DFT results

TiSn3O6 (R3, no. 146) / HSE / assured hole density-of-states effective mass (HSE06) 0.50 m_e